Calculated properties

At the HSE06 hybrid DFT level, the V_{Si}–O_{i} center in beta-Si3N4 (remark: the host may rearrange around v_Si–O_i(-5); v_Si–O_i(-5) may not be converged; the host may rearrange around v_Si–O_i(-6); v_Si–O_i(-6) may not be converged; v_Si–O_i can rearrange into a lower defect) shows a transition level above valence band (-5/-6) of 4.25 eV and a transition level below conduction band (-5/-6) of 1.52 eV.

At the DD-RSH-CAM level, the Cu_{Bi} defect in emplectite (BiCuS2) (remark: further charges may be stable) shows a transition level above valence band (-1/-2) of 0.90 eV and a transition level below conduction band (-1/-2) of 0.58 eV.

According to HSE06 hybrid DFT, the Ga_{i} defect in hexagonal calcium gallium nitride (Ca6GaN5) in No. 193 has a transition level above valence band (+3/+1) of 0.77 eV and a transition level below conduction band (+3/+1) of 0.87 eV.

According to r2SCAN with HSE06 band edges, interstitial Li in MgSe2O5 in Pbcn (remark: further charges may be stable) has a transition level above valence band (+1/0) of 2.86 eV and a transition level below conduction band (+1/0) of 1.53 eV.